With DFT-r2SCAN, we obtain for CoAgTe4 [P2/m] a volume of the unit cell (Z = 1) of 155.6 Å³.

Calculations on Co8PdMg3 [P-4m2] with EAM (force field) yield a volume of the unit cell (Z = 1) of 169.3 Å³.

Calculations on Cu2Zr3Y [P4mm] with r²SCAN+D3(BJ) yield a volume of the unit cell of 120.2 Å³, a number of atoms in the cell of 6 and a volume per atom of 20.04 Å³.

Calculations on Mn2FeN3 [C2/c] with DFT-r2SCAN yield a volume of the unit cell (Z = 8) of 506.9 Å³.

Calculations on Ba2MnAuTe2F3 [C2/m] with r²SCAN+rVV10 yield a volume of the unit cell of 890.6 Å³, a number of formula units Z of 4 and a volume per atom of 24.74 Å³.

With MACE-MPA-0 (machine-learned potential), we obtain for ZnSe (zinc selenide) [P63/mmc] a volume of the unit cell (4 atoms) of 77.49 Å³ and a volume per atom of 19.37 Å³.

Calculations on Hf2Ta3C3Br [P-3m1] with r²SCAN+rVV10 yield a volume of the unit cell (18 atoms) of 265.9 Å³ and a volume per atom of 14.77 Å³.

Calculations on Zr2S [Pnnm] with DFT-r2SCAN yield a volume of the unit cell (36 atoms) of 672.1 Å³.

With DFT-PBEsol, we obtain for HfWC2 [P-6m2] a volume of the unit cell (Z = 1) of 51.86 Å³ and a volume per atom of 12.97 Å³.

With OFR2, we obtain for Ga2AlN2P [P3m1] a volume of the unit cell of 82.62 Å³ and a number of atoms in the cell of 6.

Calculations on RhSi [Pnma] with DFT-r2SCAN yield a volume of the unit cell (Z = 4) of 109.3 Å³.

Calculations on WCdCa2O6 [R3] with DFT-PBEsol yield a volume of the unit cell (hexagonal axes, 30 atoms) of 390.0 Å³ and a volume per atom of 13.00 Å³.

With SevenNet-0 (machine-learned potential), we obtain for Ni3Ru2Ca [P6/mmm] a volume of the unit cell of 89.20 Å³ and a number of formula units Z of 1.

Calculations on argutite (germanium dioxide) with DFT-r2SCAN yield a volume of the unit cell (6 atoms) of 56.10 Å³.

With DFT-r2SCAN, we obtain for Hg6Sm7Si2 [P2/m] a volume of the unit cell of 383.9 Å³ and a number of formula units Z of 1.

With MACE-MPA-0 (machine-learned potential), we obtain for Y4O3 [I4/mmm] a volume of the unit cell of 230.7 Å³ and a number of formula units Z of 2.

With DFT-r2SCAN, we obtain for Ga3Al2P3Se3 [Pm] a volume of the unit cell of 246.7 Å³ and a number of atoms in the cell of 11.

With DFT (LDA), we obtain for Pb2AlTaO6 [Fm-3m] a volume of the unit cell (Z = 4) of 468.6 Å³.

With MACE-MPA-0 (machine-learned potential), we obtain for PtAgCu6 [P4/mmm] a volume of the unit cell (Z = 1) of 106.3 Å³.

With r²SCAN+U, we obtain for CuVF6 [P4/mmm] a volume of the unit cell (Z = 1) of 121.4 Å³.

Calculations on MnTl2Cl4 [P21/m] with r²SCAN+U+rVV10 yield a volume of the unit cell of 402.5 Å³ and a number of formula units Z of 2.

With DFT-PBEsol, we obtain for Ga2Cu2Zr [I4/mmm] a volume of the unit cell of 151.1 Å³ and a number of atoms in the cell of 10.

With DFT-PBEsol, we obtain for Al3CoNb2 [P63/mmc] a volume of the unit cell of 174.1 Å³ and a number of atoms in the cell of 12.

With DFT-PBEsol, we obtain for SnGeSSe [R3m] a volume of the unit cell (hexagonal axes) of 272.1 Å³, a number of formula units Z of 3 and a volume per atom of 22.67 Å³.

With DFT-r2SCAN, we obtain for ScIr2Ga4 [R-3m] a volume of the unit cell (hexagonal axes, Z = 3) of 336.4 Å³.

With DFT-PBEsol, we obtain for GaInBP3 [Cm] a volume of the unit cell (Z = 2) of 219.3 Å³ and a volume per atom of 18.27 Å³.

Calculations on Tl2BiO5 [C2/c] with MACE-MPA-0 (machine-learned potential) yield a volume of the unit cell (Z = 4) of 503.9 Å³ and a volume per atom of 15.75 Å³.

Calculations on SnCd4SiO8 [P2/m] with PBE+D3 yield a volume of the unit cell (14 atoms) of 170.1 Å³.

Calculations on Li2HgSiSSe3 [Cm] with DFT-HSE06 yield a volume of the unit cell (Z = 2) of 368.8 Å³.

Calculations on Al2AcSi2 [P4/nmm] with DFT-r2SCAN yield a volume of the unit cell of 212.1 Å³ and a number of atoms in the cell of 10.

With DFT-r2SCAN, we obtain for HfGeS3 [Pnma] a volume of the unit cell (Z = 4) of 484.2 Å³ and a volume per atom of 24.21 Å³.

With rev-vdW-DF2, we obtain for MoOICl3 [P1] a volume of the unit cell (6 atoms) of 149.5 Å³.